| compound | symmetry | case | functional | remark | result |
|---|---|---|---|---|---|
| La₄Pd₁₀In₂₁ | No. 12 | - | r²SCAN | - | R at λ = 450 nm 56 %; R at λ = 550 nm 61 %; R at λ = 633 nm 62 %; R at λ = 650 nm 62 % |
| LaNi2O4 | C2/c | - | r2SCAN+U | - | C44 66.3 GPa; C55 65.1 GPa; C66 46.8 GPa; C15 29.1 GPa; C25 14.4 GPa; C35 3.0 GPa |
| SeS | P1 | at 3 GPa | r2SCAN+D3(BJ) | - | calculated Eg 1.2 eV |
| Au₂Cr₃O₁₂ | No. 88 | - | r2SCAN+U | - | ρ 2.73 g/cm³; decomposition energy ΔEd (compound minus competing phases) 120 meV/atom |
| TaNbN2 | P-6m2 | partner: Zn(0001), face: (0 0 1) | a learned potential, on a structure that it relaxed and DFT didn't | - | ML force field W_adh for the interface with Zn(0001) (MLFF-optimised structure, not re-optimised by DFT) 3.56 J/m^2 |
| TmNiSb(110) on zinc selenide (110) | - | - | r2SCAN+rVV10 | - | work of separation 1.04 J/m^2; shortest nearest-neighbour distance across the interface 2.30 Å; interface dipole Δ -1.05 eV |
| Zr3Co2IrGa3 | P-62m | 193Ir Mössbauer spectrum | r²SCAN | - | isomer shift (IS) at the Ir site relative to Ir metal 0.63 mm/s |
| tetrairon nitride (110) on bismuth ferrite (112̄0) | - | - | r2SCAN+rVV10 | this method failed a lab check: work of separation | work of separation 2.41 J/m^2 |